Formula	Space group	Method	Result
Zr2S3Te	Pmn21	rVV10	lowest optical phonon frequency at Γ (imaginary shown as negative) 16.27 1/cm
Sr3ScRhO6	R-3c	r2SCAN	B_0 124 GPa